Computed values

Crystal & Symmetry & Functional & E$_{hull}$ [meV per atom] & Cohesion energy [eV atom⁻¹] & Crystal density [g/cc] \\
\hline
C$_{14}$H$_{18}$Cu$_{2}$N$_{2}$O$_{14}$ & P-1, no. 2 & r2SCAN+rVV10 & 152 & 4.81 & 2.06 \\